DFT results

compound & symmetry & system & functional & remark & result & expt. \\
\hline
CuP10 & P-1 & Se on P's site, site 2i at 0.25 0.91 0.55 & r2SCAN+rVV10 with HSE06 band edges & - & emission bandwidth at 300 K for hole capture by a center of charge 0 0.35 eV & - \\
Rb$_{2}$BiMoO$_{4}$(PO$_{4}$) & Ibca & - & DFT (r2SCAN) & - & rms atomic displacement of rubidium per Cartesian direction at 298 K 0.148 angstrom; rms atomic displacement of bismuth per Cartesian direction at 298 K 0.093 angstrom; rms atomic displacement of molybdenum per Cartesian direction at 298 K 0.112 angstrom; rms atomic displacement of phosphorus per Cartesian direction at 298 K 0.091 angstrom; rms atomic displacement of oxygen per Cartesian direction at 298 K 0.138 angstrom & - \\
V$_{2}$MoRh & Fm$\bar{3}$m & - & DFT-PBEsol & - & lowest Γ-point phonon frequency excluding acoustic modes (imaginary reported as negative) 169.0 cm⁻¹; λ 1.172; electronic mean free path ℓ at 300 K 1.791 nm & - \\
Ti$_{7}$Ga$_{2}$Sn$_{2}$B$_{8}$ & Pmn2$_{1}$ & - & DFT (r2SCAN) & - & net magnetic moment μ 0.0 μ_B/atom & - \\
CBrN & I4mm & - & N12 & - & m$_{e}$* 0.87 m_e & - \\
Rb$_{2}$AgF$_{6}$ & C2/m & - & DFT (r2SCAN) & - & mean atomic volume 16 Å3/atom & - \\
SrAu4Cd2 & I4/mmm & - & DFT (r2SCAN) & - & CIE 1976 lightness 88; CIE a* -5; b* coordinate in CIELAB colour space 6; metric chroma C*$_{ab}$ 8 & - \\
Ba$_{2}$YCu$_{5}$S$_{6}$ & C2/m & - & hybrid DFT (HSE06) & - & calculated bandgap 1.8 eV & - \\
diamond(110)/HfB$_{2}$ interface & - & - & DFT (r2SCAN) & - & interfacial energy per unit area (γ$_{int}$) 5.07 J/m2 & - \\
huntite-type yttrium gallium borate & - & n-type conduction & HSE06 + spin-orbit coupling & - & (PF/τ)_max (300 K, abs(S) ≥ 100 μV/K) 5.6 ×10¹⁰ W/(m K² s) & - \\
VMnFeCo & F$\bar{4}$3m & - & DFT (r2SCAN) & - & CIE 1976 lightness 80; CIE a* -1; b* coordinate in CIELAB colour space 1; metric chroma C*$_{ab}$ 2 & - \\
Pb$_{2}$In(PO$_{4}$)(P$_{2}$O$_{7}$) & P2$_{1}$/c & - & DFT (r2SCAN) & - & elastic stiffness constant C$_{11}$ 146 GPa; elastic stiffness constant C$_{12}$ 38.2 GPa; elastic stiffness constant C$_{13}$ 37.3 GPa; elastic stiffness constant C$_{22}$ 77.8 GPa; elastic stiffness constant C$_{23}$ 31.1 GPa; elastic stiffness constant C$_{33}$ 117 GPa & - \\
AgTlRb$_{2}$Cl$_{4}$ & Cmcm & - & r2SCAN+rVV10 & - & ⟨q$_{Bader}$⟩(Rb) 0.84 e; ⟨q$_{Bader}$⟩(Tl) 0.77 e; ⟨q$_{Bader}$⟩(Ag) 0.53 e; ⟨q$_{Bader}$⟩(Cl) -0.75 e & - \\
Ca$_{5}$Ag$_{4}$Ge & P4/mmm & - & DFT (r2SCAN) & - & optical reflectivity R at 450 nm 49 %; optical reflectivity R at 550 nm 59 %; optical reflectivity R at 633 nm 66 %; optical reflectivity R at 650 nm 68 % & - \\
W$_{2}$Ru$_{4}$IrPt & Amm2 & - & DFT-PBEsol & - & compression modulus 350 GPa & - \\
Sn$_{2}$GeSi & P$\bar{3}$m1 & (10$\bar{1}$0)-oriented surface, 3.7 Å film, hydrogen-capped & DFT (LDA) & - & calculated bandgap 0.5 eV & - \\
CaAc3Mn4O12 & Amm2 & - & r2SCAN+U & - & enthalpy of formation -2.9 eV per atom & - \\
CdCoS2 & Pna21 & (100) surface, slab: large & the study of adsorption in HSE06+D4 (starting from r2SCAN+rVV10's structures) & - & H$_{2}$O adsorption energy (HSE06+D4) -0.78 eV & - \\
inverse spinel zinc orthostannate & Imma & missing O atom (V$_{O}$), site 8h at 0 0.02 0.23, in the growth that favours it most & r2SCAN with HSE06 band edges & further charges may be stable & formation energy (charge +2, Fermi level at VBM) -2.58 eV; formation energy (charge +1, Fermi level at VBM) -0.64 eV; formation energy (charge 0, Fermi level at VBM) 1.42 eV & - \\
CsNaBr$_{2}$ & P4/nmm & - & r2SCAN+rVV10 & - & ⟨q$_{Bader}$⟩(Cs) 0.85 e; ⟨q$_{Bader}$⟩(Na) 0.86 e; ⟨q$_{Bader}$⟩(Br) -0.86 e & - \\
Ni$_{6}$SiB$_{2}$ & Immm & - & DFT (r2SCAN) & - & number of electrons in occupied 3d states per Ni atom 8.8; centre of gravity of the occupied Ni 3d states with respect to the Fermi energy -2.41 eV; number of electrons in occupied 3p states per Si atom 3.1; centre of gravity of the occupied Si 3p states with respect to the Fermi energy -5.28 eV; number of electrons in occupied 2p states per B atom 2.8; centre of gravity of the occupied B 2p states with respect to the Fermi energy -5.51 eV & - \\
BBO & R$\bar{3}$c & - & DFT (r2SCAN) & - & energy above the hull (EAH) 8 meV per atom; E$_{coh}$ 6.58 eV per atom; D$_{calc}$ 3.72 g/cc & BaB2O4 (β, R3c): density 3.85 g/cm³ (calculated from X-ray cell, X-ray diffraction) \\
HZO & Pc & substitutional Ga on the Hf site next to substitutional Ta on the Hf site (Ga$_{Hf}$–Ta$_{Hf}$), an ordered alloy & hybrid DFT (HSE06) & some electrons of Ga_Hf–Ta_Hf(-4) may be the host's own; the host may rearrange around Ga_Hf–Ta_Hf(-4); some electrons of Ta_Hf(-3) may be the host's own & E$_{b}$ for (Ga$_{Hf}$–Ta$_{Hf}$)′′′′ from Ga$_{Hf}$′ + Ta$_{Hf}$′′′ (energy cost of separating the pair) -0.23 eV & - \\
C10H12Cu2N10O2 & P21/c & - & r2SCAN+rVV10 & - & main component V$_{zz}$ of the EFG tensor at Cu -10.7 ×10²¹ V/m²; asymmetry parameter η of the Cu EFG tensor 0.49; magnitude of e²qQ/h at the Cu site 56.9 MHz; highest ν$_{NQR}$(Cu) 29.6 MHz; main component V$_{zz}$ of the EFG tensor at O 10.8 ×10²¹ V/m²; asymmetry parameter η of the O EFG tensor 0.47 & - \\
monolayer SnS on HfTe2 & - & - & r2SCAN+rVV10 & - & unrelaxed separation energy per unit area 0.301 J/m2; interface distance d 3.371 angstrom; work function Φ of the contact 4.875 eV; sheet-induced vacuum level shift -0.112 eV & - \\
Ti$_{6}$InSb & Pm$\bar{3}$ & - & DFT (r2SCAN) & - & normalized volume derivative of the magnetic moment, (V/M)(dM/dV) 0.42; bulk modulus −V(∂P/∂V) 114 GPa & - \\
Sc$_{2}$InAlN$_{4}$ & P4/mmm & (110)-oriented surface, 8.9 Å film & MACE-MPA-0+D3(BJ) (machine-learned potential) & - & γ$_{surf}$ 1.4 J/m2 & - \\
CsAgNpS$_{3}$ & Cmcm & - & r2SCAN+rVV10 & - & rms atomic displacement of cesium per Cartesian direction at 0 K 0.047 angstrom; rms atomic displacement of silver per Cartesian direction at 0 K 0.045 angstrom; rms atomic displacement of neptunium per Cartesian direction at 0 K 0.030 angstrom; rms atomic displacement of sulfur per Cartesian direction at 0 K 0.052 angstrom & - \\
SrBi$_{2}$O$_{4}$(100) on an YAlO$_{3}$(100) substrate, lattice match 2 & - & - & r2SCAN+rVV10 & - & work of separation 0.629 J/m2; closest atomic contact across the interface 2.21 angstrom; interface dipole potential -0.687 eV & - \\
Eu$_{2}$Be$_{2}$GeO$_{7}$ & P$\bar{4}$2$_{1}$m & - & DFT (r2SCAN) & - & valence-band hole effective mass within the ab plane 26 m_e; effective hole mass along the crystallographic c axis 42 m_e & - \\
Ba2YbBiO6 & R-3 & - & DFT (r2SCAN) & - & valence-band hole effective mass within the ab plane 3.0 m_e; effective hole mass along the crystallographic c axis 3.8 m_e & - \\
Ta$_{3}$WB$_{4}$ & Amm2 & - & DFT (r2SCAN) & - & nearest-neighbour spacing d(B–B) 1.87 angstrom; shortest W–B bond length 2.36 angstrom; shortest Ta–B bond length 2.37 angstrom & - \\